Calculated properties

According to r²SCAN+U+rVV10, NH4V(NH3)O(PO4) in P21, No. 4 has a magnetic moment of 1.00 μB per formula unit. At the PBEsol level, SrNi4O8 in R-3m, No. 166 (remark: other calculations of this phase find no net moment) shows a magnetic moment of 1.94 μB per formula unit. At the r²SCAN+U level, Mg6ZnVO8 in P4/mmm, No. 123 shows a magnetic moment of 0.00 μB per formula unit. At the r2SCAN level, Ru4GeAs3 in R3, No. 146 shows a magnetic moment of 1.01 μB per formula unit. According to PBE+U, Ge2V3O8 in P21/c, No. 14 (remark: another spin order may be lower) has a magnetic moment of 6.99 μB per formula unit. At the WC level, V5MnRu6 in Cmmm, No. 65 (remark: not the ground state) shows a magnetic moment of 5.06 μB per formula unit. According to r2SCAN, Y2Pd4P3 in I-4m2, No. 119 has a magnetic moment of 0.00 μB per formula unit. According to RPBE, FeGa2 in P4/mmm, No. 123 (remark: other calculations of this phase find no net moment) has a magnetic moment of 2.13 μB per formula unit. According to HSE06, H4MnO2Cl2 in C2/m, No. 12 (remark: not the ground state) has a magnetic moment of 5.00 μB per formula unit. According to r2SCAN, Mn2TlAsTe in P4mm has a magnetic moment of 0.00 μB per formula unit. At the r2SCAN level, ThPt2Al2 in P4/nmm, No. 129 (remark: the magnetic order is undecided) shows a magnetic moment of 0.26 μB per formula unit. At the r2SCAN level, gadolinium gallium borate in R32, No. 155 (remark: the magnetic order is undecided) shows a magnetic moment of 7.0 μB per formula unit. At the TASK level, Pt4Co in I4/m, No. 87 shows a magnetic moment of 3.82 μB per formula unit. According to HSE06, Y6CoBr10 in P-1, No. 2 (remark: other calculations of this phase find no net moment) has a magnetic moment of 1.00 μB per formula unit. According to r2SCAN, CsFeSiO4 in Pna21 has a magnetic moment of 0.00 μB per formula unit. At the r²SCAN+rVV10 level, LiBa2Mg2Sb3 in P63/mmc, No. 194 shows a magnetic moment of 0.00 μB per formula unit. At the r²SCAN+rVV10 level, LiCuO2 in R-3m, No. 166 shows a magnetic moment of 0.00 μB per formula unit. At the r2SCAN level, Sc2AsSe in R-3m, No. 166 shows a magnetic moment of 0.00 μB per formula unit. According to HSE06, CaLaMn4Ge4 in P4/mmm (remark: another spin order may be lower) has a magnetic moment of 16.56 μB per formula unit. At the PBEsol+SOC level, Ni3Fe in Pmmm, No. 47 shows a magnetic moment of 4.44 μB per formula unit. According to r2SCAN, Ti2Ni3Be in P63/mmc, No. 194 has a magnetic moment of 1.64 μB per formula unit. According to r2SCAN, NbVGaC in P-3m1, No. 164 has a magnetic moment of 0.00 μB per formula unit. At the r²SCAN+rVV10 level, potassium hexafluoroprotactinate(V) in Cmme, No. 67 shows a magnetic moment of 0.00 μB per formula unit. At the r²SCAN+rVV10 level, ZrGe3 in Cmcm, No. 63 shows a magnetic moment of 0.00 μB per formula unit. At the PBEsol level, PuF3 in P63/m (remark: another spin order may be lower) shows a magnetic moment of 5.0 μB per formula unit. At the PBEsol level, SnGe2S5 in P41212 shows a magnetic moment of 0.00 μB per formula unit. At the PBEsol level, Mn6ZnSnC2 in P4/mmm (remark: another spin order may be lower) shows a magnetic moment of 8.12 μB per formula unit. At the HSE06 level, Y2Cu2Se in R-3m, No. 166 shows a magnetic moment of 0.00 μB per formula unit. According to r2SCAN, Na2Sb4O7 in C2/c, No. 15 has a magnetic moment of 0.00 μB per formula unit. According to r2SCAN, VCr2C2 in Cmcm, No. 63 has a magnetic moment of 0.00 μB per formula unit. According to r2SCAN, TmRuP in P-62m, No. 189 (remark: 4f moments left out) has a magnetic moment of 0.00 μB per formula unit. At the PBE+U level, α-Gd2NCl3 shows a magnetic moment of 0.00 μB per formula unit.